Compound & Space group & System & Theory & Splitting of the conduction edge between the spins by G0W0 from r2SCAN with spin-orbit coupling [eV] & Margin from the conduction edge up to the lowest empty d level by G0W0 from r2SCAN with spin-orbit coupling [eV] \\
\hline
β-MnO2 & P42/mnm & start: r²SCAN & spin-polarised G₀W₀@r2SCAN (with PBEsol+U's spin-orbit coupling added) & 0.00 & 0.00 \\